With DFT (r2SCAN), we obtain for Ba3Cu2Zn in P4/mmm a mean atoms-in-molecules (AIM) charge on Ba of 1.06 e, a mean atoms-in-molecules (AIM) charge on Cu of -1.08 e and a mean atoms-in-molecules (AIM) charge on Zn of -1.02 e.

Calculations on Y2UO6 in Immm with DFT (r2SCAN) yield a mean atoms-in-molecules (AIM) charge on Y of 2.27 e, a mean atoms-in-molecules (AIM) charge on U of 2.99 e and a mean atoms-in-molecules (AIM) charge on O of -1.26 e.

With DFT (r2SCAN), we obtain for Mg2AgZnGa in P21/m a mean atoms-in-molecules (AIM) charge on Mg of 1.54 e, a mean atoms-in-molecules (AIM) charge on Ag of -1.61 e, a mean atoms-in-molecules (AIM) charge on Zn of -0.91 e and a mean atoms-in-molecules (AIM) charge on Ga of -0.56 e.

With DFT (r2SCAN), we obtain for Ni2CoS4 in Imma a mean atoms-in-molecules (AIM) charge on Ni of 0.63 e, a mean atoms-in-molecules (AIM) charge on Co of 0.77 e and a mean atoms-in-molecules (AIM) charge on S of -0.51 e.

With DFT (r2SCAN), we obtain for LaY2Mg in P4/mmm a mean atoms-in-molecules (AIM) charge on La of 0.04 e, a mean atoms-in-molecules (AIM) charge on Y of 0.53 e and a mean atoms-in-molecules (AIM) charge on Mg of -1.00 e.

Calculations on Hf4PdN2 in Cmcm with DFT (r2SCAN) yield a mean atoms-in-molecules (AIM) charge on Hf of 1.56 e, a mean atoms-in-molecules (AIM) charge on Pd of -2.20 e and a mean atoms-in-molecules (AIM) charge on N of -2.01 e.

Calculations on IrI2Br in C2/m with r2SCAN+rVV10 yield a mean atoms-in-molecules (AIM) charge on Ir of 0.33 e, a mean atoms-in-molecules (AIM) charge on I of -0.02 e and a mean atoms-in-molecules (AIM) charge on Br of -0.29 e.

Calculations on Hf4FeBi2 in I4/mcm with DFT (r2SCAN) yield a mean atoms-in-molecules (AIM) charge on Hf of 1.07 e, a mean atoms-in-molecules (AIM) charge on Fe of -1.77 e and a mean atoms-in-molecules (AIM) charge on Bi of -1.25 e.

Calculations on Rb3NiO2 in P42/mnm with r2SCAN+rVV10 yield a mean atoms-in-molecules (AIM) charge on Rb of 0.78 e, a mean atoms-in-molecules (AIM) charge on Ni of 0.29 e and a mean atoms-in-molecules (AIM) charge on O of -1.31 e.

With DFT (r2SCAN), we obtain for Rh4Ir5 in I4/mmm a mean atoms-in-molecules (AIM) charge on Rh of 0.09 e and a mean atoms-in-molecules (AIM) charge on Ir of -0.07 e.

Calculations on Sc12Mg3Hf in P4/mmm with DFT (r2SCAN) yield a mean atoms-in-molecules (AIM) charge on Sc of 0.39 e, a mean atoms-in-molecules (AIM) charge on Mg of -0.57 e and a mean atoms-in-molecules (AIM) charge on Hf of -2.93 e.

With r2SCAN+rVV10, we obtain for CaAgSb in P63mc a mean atoms-in-molecules (AIM) charge on Ca of 1.41 e, a mean atoms-in-molecules (AIM) charge on Ag of -0.40 e and a mean atoms-in-molecules (AIM) charge on Sb of -1.01 e.

Calculations on Cu2NiGeSe4 in C2 with DFT (r2SCAN) yield a mean atoms-in-molecules (AIM) charge on Cu of 0.44 e, a mean atoms-in-molecules (AIM) charge on Ni of 0.59 e, a mean atoms-in-molecules (AIM) charge on Ge of 0.95 e and a mean atoms-in-molecules (AIM) charge on Se of -0.60 e.

With DFT (r2SCAN), we obtain for Sc3InP in Pm-3m a mean atoms-in-molecules (AIM) charge on Sc of 1.46 e, a mean atoms-in-molecules (AIM) charge on In of -1.89 e and a mean atoms-in-molecules (AIM) charge on P of -2.49 e.

With DFT (r2SCAN), we obtain for LiAgTcF6 in P-31c a mean atoms-in-molecules (AIM) charge on Li of 0.92 e, a mean atoms-in-molecules (AIM) charge on Ag of 0.86 e, a mean atoms-in-molecules (AIM) charge on Tc of 2.40 e and a mean atoms-in-molecules (AIM) charge on F of -0.70 e.

With r2SCAN+rVV10, we obtain for LiBa4Pa3S12 in Im-3m a mean atoms-in-molecules (AIM) charge on Li of 0.90 e, a mean atoms-in-molecules (AIM) charge on Ba of 1.60 e, a mean atoms-in-molecules (AIM) charge on Pa of 2.30 e and a mean atoms-in-molecules (AIM) charge on S of -1.18 e.